compound & space group & case & method & remark & result \\
\hline
ZnAgGdP2 & P3m1, No. 156 & - & hybrid DFT (HSE06) & - & theoretical band gap 0.88 eV \\
ordered Ga0.6Al0.4As0.4Sb0.6 & I-4m2, No. 119 & - & DFT (PBEsol) & doubtful: the gap is so narrow that the bands may be inverted & reciprocal of the direction-averaged inverse hole effective mass 0.072 m_0 \\
SnTiO4 & Cmmm, No. 65 & holes & r²SCAN+SOC & - & thermoelectric power at 900 K and a carrier density of 1e+18 cm⁻³ 711 μV/K; thermoelectric power at 900 K and a carrier density of 1e+19 cm⁻³ 513 μV/K; thermoelectric power at 900 K and a carrier density of 1e+20 cm⁻³ 318 μV/K; thermoelectric power at 900 K and a carrier density of 1e+21 cm⁻³ 143 μV/K \\
BeS(110) (F-43m)/SnO2(110) (P42/mnm) interface & - & - & r²SCAN+rVV10 & - & ideal work of separation 0.627 J/m^2; shortest nearest-neighbour distance across the interface 1.62 Å; interfacial dipole shift 0.321 eV \\
Ir4Rh & R-3m, No. 166 & - & DFT (r2SCAN) & - & 58.4 nm reflectivity calculated with time-dependent DFT 30.8 %; 30.4 nm reflectivity calculated with time-dependent DFT 3 %; inverse absorption coefficient α⁻¹ at 58.4 nm from time-dependent density functional theory 3.5 nm; inverse absorption coefficient α⁻¹ at 30.4 nm from time-dependent density functional theory 13.1 nm \\
LaPdSn3 & Pmn21 & - & DFT (r2SCAN) & - & mean Bader atomic volume of lanthanum 24.0 Å3; mean Bader atomic volume of palladium 22.8 Å3; mean Bader atomic volume of tin 27.7 Å3 \\
Sn3Bi2Sb6 & R-3m & - & r²SCAN+rVV10 & - & ε″ (interband, 3 eV) 6.6; ε″ (interband, 5 eV) 3.5 \\
AlVNb & Pnma, No. 62 & - & DFT (r2SCAN) & - & main component V_zz of the EFG tensor at Nb -2.53 ×10²¹ V/m²; niobium electric field gradient (EFG) asymmetry parameter 0.34; magnitude of the Nb quadrupole coupling constant 19.6 MHz; highest NQR transition frequency for Nb 3.23 MHz; main component V_zz of the EFG tensor at V 3.34 ×10²¹ V/m²; vanadium electric field gradient (EFG) asymmetry parameter 0.29 \\
NaBi4Mg2O4F9 & Cmc21 & - & a calculation of effective masses (r²SCAN on HSE06's structure, without spin-orbit coupling) & - & energy of the lowest opposite-spin conduction state above the conduction band minimum 0.00 eV; CB to CB+1 separation ΔE at the CBM k-point 0.34 eV; smallest energy separation to the next band among states near the valence band maximum 0.03 eV; effective hole mass m_h* along the direction of smallest mass 5.53 m_0; magnitude of the exchange splitting of the valence band edge 0.00 eV; energy separation to the next band at the valence band maximum 0.11 eV \\
Gd2WO6 & P212121 & - & DFT (r2SCAN) & - & number of electrons in occupied 2p states per O atom 4.9; occupied O 2p band center relative to the valence band maximum -2.03 eV \\
CdMg2Te3 & Cc, No. 9 & - & hybrid DFT (HSE06) & - & theoretical direct band gap 2.71 eV \\
Ni2Pt6B & Fm-3m & - & DFT (r2SCAN) & - & number of electrons in occupied 3d states per Ni atom 8.6; mean energy of the filled nickel 3d states measured from the Fermi level -2.06 eV; number of electrons in occupied 5d states per Pt atom 9.0; mean energy of the filled platinum 5d states measured from the Fermi level -3.48 eV; number of electrons in occupied 2p states per B atom 2.6; mean energy of the filled boron 2p states measured from the Fermi level -6.14 eV \\
yttrium monobismuthide & P63/mmc, No. 194 & - & r²SCAN+rVV10 & - & ε″ (interband, 0.5 eV) 11; ε″ (interband, 0.75 eV) 14; ε″ (interband, 1 eV) 13; ε″ (interband, 1.25 eV) 11; ε″ (interband, 1.5 eV) 9.5; ε″ (interband, 2 eV) 11 \\
InGeSe & R-3m & at 300 K & r²SCAN+rVV10 & - & size of cubic forces relative to harmonic forces in per cent for classical thermal motion 17; 100 × τ_4ph⁻¹/τ_total⁻¹ for heat-carrying modes 13; coherences' conductivity κ_C as a percentage of total lattice thermal conductivity 0.00 \\
Tm2S3 & Ia-3 & - & RPBE & - & heat of formation -2.03 eV atom⁻¹ \\
Cr4BC & I422, No. 97 & biaxially strained by -0.8% in the (001) plane & AM05 & - & density of electronic states g(E) within roughly 0.2 eV on either side of the Fermi level 0.841 states/eV per atom \\